Simulation summary

Formula  Symmetry  Functional  Result
Rb2TiSe3  P-1  r2SCAN+rVV10  Rb 4p PDOS per atom integrated over occupied states 6.0; normalized first moment of the occupied Rb 4p projected density of states about the VBM -10.15 eV; Ti 3d PDOS per atom integrated over occupied states 2.7; normalized first moment of the occupied Ti 3d projected density of states about the VBM -1.63 eV; Se 4p PDOS per atom integrated over occupied states 4.9; normalized first moment of the occupied Se 4p projected density of states about the VBM -1.35 eV
Sc2GeSe  Pmmn  r2SCAN  Sc 3d PDOS per atom integrated over occupied states 1.8; mean energy of the filled scandium 3d states measured from the Fermi level -2.30 eV; Ge 4s PDOS per atom integrated over occupied states 1.5; mean energy of the filled germanium 4s states measured from the Fermi level -8.12 eV; Ge 4p PDOS per atom integrated over occupied states 3.4; mean energy of the filled germanium 4p states measured from the Fermi level -1.63 eV
Co3Rh2Ir4  C2/m  r2SCAN  Co 3d PDOS per atom integrated over occupied states 7.6; mean energy of the filled cobalt 3d states measured from the Fermi level -2.79 eV; Rh 4d PDOS per atom integrated over occupied states 8.2; mean energy of the filled rhodium 4d states measured from the Fermi level -3.17 eV; Ir 5d PDOS per atom integrated over occupied states 7.9; mean energy of the filled iridium 5d states measured from the Fermi level -3.69 eV
YbNiGa4  Cmcm  r2SCAN  Ga 4s PDOS per atom integrated over occupied states 1.0; mean energy of the filled gallium 4s states measured from the Fermi level -6.50 eV; Ga 4p PDOS per atom integrated over occupied states 2.0; mean energy of the filled gallium 4p states measured from the Fermi level -3.62 eV
Pt5Se4  P21/c  r2SCAN  Pt 5d PDOS per atom integrated over occupied states 8.8; mean energy of the filled platinum 5d states measured from the Fermi level -3.43 eV; Se 4p PDOS per atom integrated over occupied states 4.3; mean energy of the filled selenium 4p states measured from the Fermi level -4.58 eV
In12GeBi3  P4/mmm  r2SCAN  Ge 4p PDOS per atom integrated over occupied states 2.4; mean energy of the filled germanium 4p states measured from the Fermi level -2.70 eV; Bi 6s PDOS per atom integrated over occupied states 1.8; mean energy of the filled bismuth 6s states measured from the Fermi level -10.60 eV; Bi 6p PDOS per atom integrated over occupied states 3.0; mean energy of the filled bismuth 6p states measured from the Fermi level -2.73 eV
Ba2NiPt4Sb3  P-4m2  r2SCAN  Sb 5s PDOS per atom integrated over occupied states 1.7; mean energy of the filled antimony 5s states measured from the Fermi level -9.96 eV; Sb 5p PDOS per atom integrated over occupied states 3.7; mean energy of the filled antimony 5p states measured from the Fermi level -3.74 eV
Pt(NH3)2(OH)Cl·H2O  P21/c  r2SCAN+rVV10  N 2p PDOS per atom integrated over occupied states 4.2; normalized first moment of the occupied N 2p projected density of states about the VBM -6.85 eV; H 1s PDOS per atom integrated over occupied states 0.4; normalized first moment of the occupied H 1s projected density of states about the VBM -7.67 eV; Pt 5d PDOS per atom integrated over occupied states 8.5; normalized first moment of the occupied Pt 5d projected density of states about the VBM -1.61 eV
Mn2(SO3)(OH)2  Pnma  r2SCAN+U  O 2p PDOS per atom integrated over occupied states 5.0; normalized first moment of the occupied O 2p projected density of states about the VBM -4.61 eV
Ag3TeSe  R32  r2SCAN  Ag 4d PDOS per atom integrated over occupied states 9.8; mean energy of the filled silver 4d states measured from the Fermi level -4.15 eV; Te 5s PDOS per atom integrated over occupied states 1.9; mean energy of the filled tellurium 5s states measured from the Fermi level -11.40 eV; Te 5p PDOS per atom integrated over occupied states 4.5; mean energy of the filled tellurium 5p states measured from the Fermi level -2.85 eV
Bi6SeO12  R-3  r2SCAN  Bi 6s PDOS per atom integrated over occupied states 1.7; normalized first moment of the occupied Bi 6s projected density of states about the VBM -8.08 eV; Bi 6p PDOS per atom integrated over occupied states 1.4; normalized first moment of the occupied Bi 6p projected density of states about the VBM -3.59 eV; Se 4p PDOS per atom integrated over occupied states 1.5; normalized first moment of the occupied Se 4p projected density of states about the VBM -6.16 eV
KNaHfBr6  P-31c  r2SCAN+rVV10  K 3p PDOS per atom integrated over occupied states 6.0; normalized first moment of the occupied K 3p projected density of states about the VBM -11.74 eV; Hf 5d PDOS per atom integrated over occupied states 2.5; Br 4p PDOS per atom integrated over occupied states 5.5; normalized first moment of the occupied Br 4p projected density of states about the VBM -1.21 eV
MgGa2S4 (magnesium thiogallate)  I-42m  r2SCAN  Ga 4s PDOS per atom integrated over occupied states 1.0; normalized first moment of the occupied Ga 4s projected density of states about the VBM -7.34 eV; Ga 4p PDOS per atom integrated over occupied states 1.7; S 3p PDOS per atom integrated over occupied states 4.8; normalized first moment of the occupied S 3p projected density of states about the VBM -2.15 eV
C6H5O7PSSn2  P-1  r2SCAN+rVV10  S 3p PDOS per atom integrated over occupied states 1.5; normalized first moment of the occupied S 3p projected density of states about the VBM -7.04 eV
La4NiTe3  Cmmm  r2SCAN+rVV10  Te 5s PDOS per atom integrated over occupied states 1.6; mean energy of the filled tellurium 5s states measured from the Fermi level -11.79 eV; Te 5p PDOS per atom integrated over occupied states 4.4; mean energy of the filled tellurium 5p states measured from the Fermi level -3.57 eV
Y6As2P3S  C2/m  r2SCAN  Y 4d PDOS per atom integrated over occupied states 2.0; As 4s PDOS per atom integrated over occupied states 1.5; mean energy of the filled arsenic 4s states measured from the Fermi level -10.90 eV; As 4p PDOS per atom integrated over occupied states 4.0; mean energy of the filled arsenic 4p states measured from the Fermi level -2.76 eV; P 3p PDOS per atom integrated over occupied states 4.0